Within r2SCAN meta-GGA, sodium iodate in No. 31 is found to have a median ħω of optical transitions of 6.988 eV.
Within GGA-PBEsol, MgPb3S2SeTe in I4mm is found to have a median ħω of optical transitions of 2.704 eV.
Within MS1, N in C2221 (at 1 GPa) is found to have a median ħω of optical transitions of 12.22 eV.